DFT results

Co2Ni5Rh5 (space group C2/m) by r2SCAN meta-GGA -> nearest-neighbour Co–Rh distance 2.51 Å, nearest-neighbour Co–Ni distance 2.54 Å, nearest-neighbour Ni–Rh distance 2.55 Å, first-neighbor distance r(Ni–Ni) 2.56 Å
monoclinic CsTlCo<sub>2</sub>Cl<sub>6</sub> (space group C2/c) by r2SCAN+U+rVV10 -> nearest-neighbour Co–Cl distance 2.23 Å, nearest-neighbour Tl–Cl distance 3.06 Å, nearest-neighbour Cs–Cl distance 3.51 Å
monoclinic Tl<sub>2</sub>Ag<sub>2</sub>MnO<sub>6</sub> (space group C2/m) by r2SCAN meta-GGA -> nearest-neighbour Mn–O distance 1.89 Å, nearest-neighbour Ag–O distance 2.09 Å, nearest-neighbour Tl–O distance 2.24 Å
monoclinic Pd<sub>8</sub>AuSb<sub>2</sub> (space group Cm) by r2SCAN meta-GGA -> nearest-neighbour Pd–Sb distance 2.58 Å, first-neighbor distance r(Pd–Pd) 2.67 Å, nearest-neighbour Pd–Au distance 2.71 Å
tetragonal FeRh<sub>2</sub>Ir (space group I4/mmm) by r2SCAN meta-GGA -> nearest-neighbour Fe–Ir distance 2.67 Å, first-neighbor distance r(Rh–Rh) 2.67 Å
cubic Tl<sub>4</sub>SrZn<sub>3</sub>F<sub>12</sub> (space group Im-3m) by r2SCAN meta-GGA -> nearest-neighbour Zn–F distance 1.93 Å, nearest-neighbour Sr–F distance 2.33 Å, nearest-neighbour Tl–F distance 3.01 Å
hexagonal Ti<sub>4</sub>GeSiN<sub>2</sub> (space group P-6m2) by r2SCAN meta-GGA -> nearest-neighbour Ti–N distance 2.09 Å, nearest-neighbour Ti–Si distance 2.65 Å, nearest-neighbour Ti–Ge distance 2.70 Å
orthorhombic Nb<sub>2</sub>W<sub>4</sub>Si<sub>5</sub> (space group Ibam) by r2SCAN meta-GGA -> first-neighbor distance r(Si–Si) 2.41 Å, nearest-neighbour W–Si distance 2.41 Å, nearest-neighbour Nb–Si distance 2.66 Å